When Ba2PtI in P2_1/m is calculated with PBEsol, the cell volume V (Z = 2) is 279.3 Å³.